La5PSb4 (I4/mmm), neutral Sb interstitial, 30-atom cell
functional: GGA-PBEsol
electronic DOS in a window of about ±0.4 eV centered on the Fermi energy: 0.322 states/eV per atom

BeZnSi2Sb4 (I-4, tetragonal)
functional: optB88-vdW
ΔE_f: 0.06 eV per atom

K3Y3US8 (R-3m, rhombohedral)
functional: r2SCAN+rVV10
shortest U–S distance: 2.72 Å
shortest Y–S distance: 2.75 Å
shortest K–S distance: 3.18 Å

CsPbErCl6 (P312, trigonal)
functional: r2SCAN+rVV10
m_e*: 2.70 m_e

YScO3 (R-3, rhombohedral)
functional: r²SCAN
mean atomic volume: 13.0 Å3/atom

LuGa2Ge2 (I4/mmm)
functional: PET-OMAD-S (machine-learned potential)
lowest ω_opt(Γ) (< 0 if imaginary): -71.27 1/cm

Ba2CaCu2CdO6 (P4/mmm, tetragonal)
functional: r²SCAN
ΔE_f: -1.91 eV per atom

SnPb3F4Br4 (Cm)
functional: rVV10
ΔE_f: -1.81 eV per atom